Simulation summary

crystal & symmetry & method & remark & result \\
\hline
Ru2Sc4LuLa & Cm, no. 8 & r2SCAN & the magnetic order is undecided & total spin moment 0.30 μB per formula unit \\
spinel Cr2CuTe4 & - & r2SCAN & - & magnetic moment 5.48 μB/formula unit \\
cristobalite-type PON & I2_12_12_1, no. 24 & r2SCAN & - & magnetic moment 0.00 μB/formula unit \\
Bi3Te4 & R-3m, no. 166 & r²SCAN+rVV10 & - & net magnetic moment 0.00 μB per formula unit \\
PbPd2Tb2 & P4/mbm, no. 127 & PBE & 4f moments left out & total magnetic moment 0.00 μB/formula unit \\
Pb2MgAs2 & R-3m, no. 166 & r²SCAN+rVV10 & - & total spin moment 0.00 μB/formula unit \\
Sn2Sb & R-3m, no. 166 & r2SCAN & - & net magnetic moment 0.00 μB per formula unit \\
GaIn3Cu6Lu2O12 & P-31m, no. 162 & r²SCAN+U & - & net moment 0.00 μB/formula unit \\